Simulation summary

compound & symmetry & method & result \\
\hline
V2CrNi & #123 & r²SCAN & interband contribution to ε_2 at 0.5 eV 86; interband contribution to ε_2 at 0.75 eV 60; interband contribution to ε_2 at 1 eV 41; interband contribution to ε_2 at 1.25 eV 29; interband contribution to ε_2 at 1.5 eV 26; interband contribution to ε_2 at 2 eV 26 \\
Mg5In4 & #139 & r²SCAN & interband contribution to ε_2 at 3 eV 4.5; interband contribution to ε_2 at 5 eV 0.90 \\
Pt8Ga2Sb & #12 & r²SCAN & interband contribution to ε_2 at 3 eV 14; interband contribution to ε_2 at 5 eV 7.8 \\
Sr2PdCuIn4 & Amm2 & r²SCAN & interband contribution to ε_2 at 0.5 eV 48; interband contribution to ε_2 at 0.75 eV 44; interband contribution to ε_2 at 1 eV 33; interband contribution to ε_2 at 1.25 eV 25; interband contribution to ε_2 at 1.5 eV 21; interband contribution to ε_2 at 2 eV 16 \\
Sr2Rh4GaSn3 & P-4m2 & r²SCAN & interband contribution to ε_2 at 0.5 eV 90; interband contribution to ε_2 at 0.75 eV 54; interband contribution to ε_2 at 1 eV 33; interband contribution to ε_2 at 1.25 eV 27; interband contribution to ε_2 at 1.5 eV 19; interband contribution to ε_2 at 2 eV 13 \\
Zr4C3Sb & #194 & r²SCAN & interband contribution to ε_2 at 0.5 eV 61; interband contribution to ε_2 at 0.75 eV 40; interband contribution to ε_2 at 1 eV 28; interband contribution to ε_2 at 1.25 eV 27; interband contribution to ε_2 at 1.5 eV 20; interband contribution to ε_2 at 2 eV 14 \\
Sc2PdAgGa4 & #38 & r²SCAN & interband contribution to ε_2 at 0.5 eV 41; interband contribution to ε_2 at 0.75 eV 38; interband contribution to ε_2 at 1 eV 37; interband contribution to ε_2 at 1.25 eV 30; interband contribution to ε_2 at 1.5 eV 29; interband contribution to ε_2 at 2 eV 22 \\
Nb4Sn2CN & #164 & r²SCAN & interband contribution to ε_2 at 3 eV 14; interband contribution to ε_2 at 5 eV 12 \\